DFT results

Crystal & Symmetry & Method & Remark & Result \\
\hline
Ga2 In1 Sc1 Se6 & P3̄m1 & DFT (r2SCAN) & - & unit cell volume (Z = 1) 248.5 Å³; volume per atom 24.85 Å³ \\
C2 Se1 Sn1 Zr4 & P6̄m2 & DFT (PBEsol) & - & unit cell volume 134.5 Å³; number of formula units Z 1 \\
ordered SnS₀.₅Se₀.₅ & Pmc2₁ & r2SCAN+rVV10 & - & unit cell volume (8 atoms) 207.9 Å³ \\
PtIrAlAs & Pmn21 & DFT (PBE) & - & unit cell volume (8 atoms) 129.2 Å³; volume per atom 16.15 Å³ \\
Br5 Ca1 Pd1 & C2/c & SevenNet-0 (machine-learned potential) & - & unit cell volume (Z = 4) 895.0 Å³ \\
SrCa2Zn & Cmcm & DFT (r2SCAN) & - & unit cell volume (16 atoms) 598.2 Å³ \\
Cu2 O6 Pu1 & P1̄ & r2SCAN+U+rVV10 & - & unit cell volume (Z = 2) 211.0 Å³ \\
Al1 Ca2 O6 Ta1 & P2₁/c & DFT (PBE) & - & unit cell volume (20 atoms) 227.0 Å³; volume per atom 11.35 Å³ \\
Sc₂NbWC₃H & R3m & DFT (r2SCAN) & - & unit cell volume (hexagonal axes, Z = 3) 273.1 Å³ \\
Au1 Ga1 & Pnma & HISS & doubtful: it relaxed to a cell whose proportions differ from the given one's by over 8% & unit cell volume 140.1 Å³; number of atoms in the cell 8 \\
cobalt diselenide & Pnma & DFT (r2SCAN) & - & unit cell volume 417.8 Å³; number of atoms in the cell 24 \\
Cl6 Li2 Ti1 & R3̄ & r2SCAN+rVV10 & - & unit cell volume (hexagonal axes, Z = 3) 564.3 Å³; volume per atom 20.90 Å³ \\
Nb1 S4 Sn1 & C2/m & rev-vdW-DF2 & - & unit cell volume 259.4 Å³; number of atoms in the cell 12 \\
N2 Sn1 V1 & R3̄m & PET-OMat-S (machine-learned potential) & - & unit cell volume (hexagonal axes, Z = 3) 147.4 Å³ \\
Ca5Ge3F & I4/mcm & DFT (r2SCAN) & - & unit cell volume (Z = 4) 865.1 Å³ \\
Ge1 In2 O7 Si1 & Cm & SevenNet-0+D3(BJ) (machine-learned potential) & - & unit cell volume (22 atoms) 279.4 Å³; volume per atom 12.70 Å³ \\
B2 Cu2 S3 Te1 & C2 & DFT (r2SCAN) & - & unit cell volume 252.3 Å³; number of formula units Z 2; volume per atom 15.77 Å³ \\
lithium metagermanate & Cmc2₁ & AM05 & - & unit cell volume 259.0 Å³; number of formula units Z 4 \\
Ir1 Ni8 Ta2 & C2/m & DFT (PBEsol) & - & unit cell volume 262.0 Å³; number of atoms in the cell 22 \\
Br1 Cs3 O1 & P6₃/mmc & r2SCAN+rVV10 & - & unit cell volume 359.5 Å³; number of formula units Z 2 \\
La3 N4 Y1 & Pm3̄m & DFT (r2SCAN) & - & unit cell volume 141.9 Å³; number of atoms in the cell 8 \\
Ca2Rh2Mg & Immm & DFT (PBEsol) & - & unit cell volume (10 atoms) 208.1 Å³ \\
L12 LaPd3 & Pm-3m & rev-vdW-DF2 & - & unit cell volume (Z = 1) 73.80 Å³ \\
Cd1 Ta8 & I4/mmm & DFT (r2SCAN) & - & unit cell volume (18 atoms) 328.5 Å³ \\
Ag1 La1 Zn2 & Pnma & DFT (r2SCAN) & - & unit cell volume 333.2 Å³; number of formula units Z 4 \\
Ce2 O4 Rb1 & Cmcm & r2SCAN+U & - & unit cell volume 492.8 Å³; number of atoms in the cell 28; volume per atom 17.60 Å³ \\
O8 Pb3 Zr1 & C2/c & hybrid DFT (HSE06) & - & unit cell volume 634.6 Å³; number of formula units Z 4; volume per atom 13.22 Å³ \\
Cu2 Se4 Zn1 Zr1 & I4̄2m & PET-OMat-S (machine-learned potential) & - & unit cell volume 378.0 Å³; number of formula units Z 2; volume per atom 23.63 Å³ \\
C1 Hf4 N3 & Cmmm & PET-OMAD-S (machine-learned potential) & - & unit cell volume 185.3 Å³; number of formula units Z 2; volume per atom 11.58 Å³ \\
As1 Cl1 I2 Mg1 Zn2 & Pm & hybrid DFT (HSE06) & - & unit cell volume (Z = 1) 217.1 Å³ \\
octalithium stannate & R3̄ & SevenNet-0+D3(BJ) (machine-learned potential) & - & unit cell volume (hexagonal axes, Z = 3) 389.1 Å³ \\
Ge7 S32 Si8 Ti1 & P4̄ & r2SCANh & - & unit cell volume 1119 Å³; number of formula units Z 1 \\